Computed values

[r2SCAN+rVV10] Nb(110)/ZrO2(001) (baddeleyite type) interface: spacing = 1.42 Å